compound	space group	functional	result
W2Mo2Si5Ge3	I4mm	HISS	volume of the unit cell 328.6 Å³; number of atoms in the cell 24
ZrPtZnIn	#216	r2SCAN-L	cell volume V (16 atoms) 290.4 Å³
NbMoRu3Co3	#6	DFT (PBE)	volume of the unit cell 105.5 Å³; number of atoms in the cell 8; volume per atom 13.19 Å³
CuTi5Te10	#8	r2SCAN meta-GGA	volume of the conventional unit cell 876.2 Å³; number of formula units Z 2